Calculated properties

## Nb2GaC MAX phase
PET-OMat-S (machine-learned potential) results
cell volume: 118.2 Å³
number of formula units Z: 2
volume per atom: 14.77 Å³